Calculated properties

Within rVV10, Mo3Se4TeS (Cm, #8) is found to have a volume of the conventional unit cell of 400.7 Å³ and a number of formula units Z of 2.